NbTiCAs (P4/mmm) was studied in revPBE, where its average DOS within approximately ±0.2 eV of the Fermi level equals 0.544 states/eV per atom and its mean Fermi velocity ⟨v$_{F}$⟩ equals 5.472 10⁵ m/s.
kotulskite (PdTe) (P63/mmc) (-1.2% uniaxial strain along [0001]) was studied in PBE+SOC, where its average DOS within approximately ±0.2 eV of the Fermi level equals 0.502 states/eV per atom and its mean Fermi velocity ⟨v$_{F}$⟩ equals 5.611 10⁵ m/s.
TiRu$_{2}$Nb (Fm-3m) was studied in MS2 (remark: doubtful), where its average DOS within approximately ±0.2 eV of the Fermi level equals 0.808 states/eV per atom.
Within LDA+SOC, Au (Fm-3m) (+3% biaxial strain in the (110) plane) is found to have an average DOS within approximately ±0.2 eV of the Fermi level of 0.310 states/eV per atom, a mean Fermi velocity ⟨v$_{F}$⟩ of 12.40 10⁵ m/s, an unscreened plasma energy averaged over polarisation directions of 8.508 eV and a product of resistivity and electron mean free path, averaged over directions of 8.494 10⁻¹⁶ Ω m². In the lab, unstrained Au (Fm-3m) shows a plasma energy of 9.02 eV (Drude fit to measurements, epsilon infinity taken as 1).
Within DFT (r2SCAN), Cr (Im-3m) (at 4 GPa) is found to have an average DOS within approximately ±0.2 eV of the Fermi level of 0.609 states/eV per atom and a mean Fermi velocity ⟨v$_{F}$⟩ of 5.755 10⁵ m/s.
Within rev-vdW-DF2, AgTi$_{2}$ (I4/mmm) (+1% biaxial strain parallel to (001)) is found to have an average DOS within approximately ±0.2 eV of the Fermi level of 0.677 states/eV per atom and a mean Fermi velocity ⟨v$_{F}$⟩ of 3.437 10⁵ m/s.
The (110) surface of Fe3Ni (Fm-3m) (7.9 Å film) was studied in DFT (LDA), where its average DOS within approximately ±0.2 eV of the Fermi level equals 1.127 states/eV per atom, its electron spin polarization in an energy window around E$_{F}$ equals -55.75 % and its max. atomic spin moment m$_{s}$ equals 2.824 Bohr magnetons.
AgGdGe (P-62m) (-0.8% biaxial strain parallel to (0001)) was studied in DFT (LDA), where its average DOS within approximately ±0.2 eV of the Fermi level equals 0.181 states/eV per atom, its electron spin polarization in an energy window around E$_{F}$ equals -16.90 % and its max. atomic spin moment m$_{s}$ equals 6.934 Bohr magnetons.
L11 CuPt (R-3m) (uniaxial strain ∥ [0001]: +4.5%, transverse dimensions constant) was studied in DFT (PBE) (remark: doubtful), where its average DOS within approximately ±0.2 eV of the Fermi level equals 0.439 states/eV per atom and its uniaxial tensile stress (negative in compression) equals 11.74 GPa.
CdTi$_{2}$ (I4/mmm) was studied in DFT (r2SCAN), where its average DOS within approximately ±0.2 eV of the Fermi level equals 0.561 states/eV per atom, its unscreened plasma energy averaged over polarisation directions equals 3.273 eV, its intraband plasma frequency ω$_{p}$ (E ∥ ab) equals 3.405 eV, its Drude ħω_p (c-axis component) equals 2.993 eV, its product of resistivity and electron mean free path, averaged over directions equals 19.56 10⁻¹⁶ Ω m² and its ab-plane ρ × λ equals 16.45 10⁻¹⁶ Ω m².
Within DFT (PBEsol), AuCu3-type ScIn3 (Pm-3m) is found to have an average DOS within approximately ±0.2 eV of the Fermi level of 0.491 states/eV per atom, an unscreened plasma energy averaged over polarisation directions of 6.165 eV and a product of resistivity and electron mean free path, averaged over directions of 10.50 10⁻¹⁶ Ω m².
Within DFT (PBE), Pt$_{2}$Si (I4/mmm) (+0.5% biaxial strain parallel to (001)) is found to have an average DOS within approximately ±0.2 eV of the Fermi level of 0.261 states/eV per atom, a mean Fermi velocity ⟨v$_{F}$⟩ of 10.04 10⁵ m/s, an energy relative to the unstrained structure of 0.769 meV per atom and a half-trace of the in-plane stress tensor (compression negative) of 1.480 GPa.
Within optB88-vdW, bcc Ta (-1.5% biaxial strain parallel to (001)) is found to have an average DOS within approximately ±0.2 eV of the Fermi level of 1.353 states/eV per atom, a mean Fermi velocity ⟨v$_{F}$⟩ of 5.917 10⁵ m/s, an energy relative to the unstrained structure of 5.749 meV per atom and a half-trace of the in-plane stress tensor (compression negative) of -3.623 GPa.
Within DFT (r2SCAN), TaWN (P3m1) is found to have an average DOS within approximately ±0.2 eV of the Fermi level of 0.573 states/eV per atom, a mean Fermi velocity ⟨v$_{F}$⟩ of 6.297 10⁵ m/s, a polycrystalline shear modulus in the Voigt-Reuss-Hill approximation of 76.24 GPa, a polycrystalline Young's modulus (Hill) of 211.8 GPa, a C$_{11}$ of 431.4 GPa and a C$_{12}$ of 207.6 GPa.
antifluorite PbMg$_{2}$ was studied in DFT (PBEsol), where its average DOS within approximately ±0.2 eV of the Fermi level equals 0.096 states/eV per atom, its polycrystalline shear modulus in the Voigt-Reuss-Hill approximation equals 23.73 GPa, its polycrystalline Young's modulus (Hill) equals 59.20 GPa, its C$_{11}$ equals 66.24 GPa, its C$_{12}$ equals 25.51 GPa and its C$_{44}$ equals 26.27 GPa. When PbMg2 (Fm-3m) is measured, the shear modulus is 28.4 GPa (Voigt average from measured stiffnesses), the Young's modulus is 68.2 GPa, the C11 is 71.7 GPa, the C12 is 22.1 GPa and the C44 is 30.9 GPa.
IrRu (P-6m2) (at the lattice parameters of LiIr) was studied in SCAN, where its average DOS within approximately ±0.2 eV of the Fermi level equals 0.815 states/eV per atom.